Computed values

Calculations on Ca2Mg2As2O [I4/mmm] with HSE06 + SOC yield a thermopower of the undoped material at 900 K assuming DOS-proportional scattering of -909 μV/K.
Calculations on monoclinic Tl4O3 [P21/m, #11] with r2SCAN + SOC (remark: The undoped crystal's own electrons and holes change the coefficient by 10 μV/K or more up to 10¹⁸ per cm³ at 900 K, and the second set's often at heavier doping and lower temperature too. Those values hang on the gap, and on giving electrons and holes the same relaxation time. r2SCAN usually makes a gap too narrow. HSE06 gives these bands a gap of 1.19 eV) yield a thermopower of the undoped material at 600 K assuming DOS-proportional scattering of -713 μV/K and a thermopower of the undoped material at 900 K assuming DOS-proportional scattering of -501 μV/K.
Calculations on rhombohedral AlSiSe [R-3m, #166] with HSE06 + SOC yield a thermopower of the undoped material at 900 K assuming DOS-proportional scattering of 314 μV/K.
Calculations on trigonal BaGa2H2 [P-3m1, #164] with HSE06 + SOC yield a thermopower of the undoped material at 300 K assuming DOS-proportional scattering of 9 μV/K, a thermopower of the undoped material at 600 K assuming DOS-proportional scattering of 17 μV/K and a thermopower of the undoped material at 900 K assuming DOS-proportional scattering of 12 μV/K.
With HSE06 + SOC, we obtain for monoclinic ordered ZnSnSb1.5As0.5 [C2, #5] a thermopower of the undoped material at 300 K assuming DOS-proportional scattering of -587 μV/K, a thermopower of the undoped material at 600 K assuming DOS-proportional scattering of -290 μV/K and a thermopower of the undoped material at 900 K assuming DOS-proportional scattering of -192 μV/K.
Calculations on monoclinic RuPS [P21/c, #14] with r2SCAN + SOC (remark: The undoped crystal's own electrons and holes change the coefficient by 10 μV/K or more up to 10¹⁸ per cm³ at 600 K and up to 10¹⁹ at 900 K, and the second set's often at heavier doping and lower temperature too. Those values hang on the gap, and on giving electrons and holes the same relaxation time. r2SCAN usually makes a gap too narrow. HSE06 gives these bands a gap of 1.23 eV) yield a thermopower of the undoped material at 600 K assuming DOS-proportional scattering of 338 μV/K and a thermopower of the undoped material at 900 K assuming DOS-proportional scattering of 187 μV/K.
With r2SCAN + SOC, we obtain for GeAs4Te7 [P-3m1] (remark: The undoped crystal's own electrons and holes change the coefficient by 10 μV/K or more up to 10¹⁸ per cm³ at 300 K, up to 10¹⁹ at 600 K and up to 10²⁰ at 900 K, and the second set's often at heavier doping and lower temperature too. Those values, of which some even have their sign reversed, hang on the gap, and on giving electrons and holes the same relaxation time. r2SCAN usually makes a gap too narrow) a thermopower of the undoped material at 300 K assuming DOS-proportional scattering of -147 μV/K.
Calculations on CuGaTeSe [Cc] with HSE06 + SOC yield a thermopower of the undoped material at 900 K assuming DOS-proportional scattering of -701 μV/K.
Calculations on tetragonal BaTe2 [I4/mcm, #140] with HSE06 + SOC yield a thermopower of the undoped material at 600 K assuming DOS-proportional scattering of 716 μV/K and a thermopower of the undoped material at 900 K assuming DOS-proportional scattering of 507 μV/K.
Calculations on Sr4N2S [Cmcm] with HSE06 + SOC yield a thermopower of the undoped material at 900 K assuming DOS-proportional scattering of -734 μV/K.
Calculations on monoclinic AgCdInSe3 [Cm, #8] with r2SCAN + SOC (remark: The undoped crystal's own electrons and holes change the coefficient by 10 μV/K or more up to 10¹⁸ per cm³ at 300 K, up to 10¹⁹ at 600 K and up to 10²⁰ at 900 K, and the second set's often at heavier doping and lower temperature too. Those values, of which some even have their sign reversed, hang on the gap, and on giving electrons and holes the same relaxation time. r2SCAN usually makes a gap too narrow. HSE06 gives these bands a gap of 0.71 eV) yield a thermopower of the undoped material at 300 K assuming DOS-proportional scattering of -278 μV/K, a thermopower of the undoped material at 600 K assuming DOS-proportional scattering of -136 μV/K and a thermopower of the undoped material at 900 K assuming DOS-proportional scattering of -99 μV/K.
Calculations on rhombohedral CdGaSbS [R3m, #160] with HSE06 + SOC yield a thermopower of the undoped material at 600 K assuming DOS-proportional scattering of -431 μV/K and a thermopower of the undoped material at 900 K assuming DOS-proportional scattering of -322 μV/K.